Calculations on MgHf4N5 in Immm with DFT (r2SCAN) yield a unit-cell volume (20 atoms) of 227.3 Å³ and a volume per atom of 11.37 Å³.